Within r2SCAN with the gap of HSE06, with independent particles, SrLa4Al4TiO15 (Pmma) is found to have a largest principal static electronic refractive index n(0) of 2.06 and a single-oscillator energy E0 of 9.4 eV.
Within r2SCAN+rVV10 with the gap of HSE06, with independent particles, PbCaTe2 (P4/mmm) is found to have a largest principal static electronic refractive index n(0) of 3.65 and a single-oscillator energy E0 of 2.8 eV.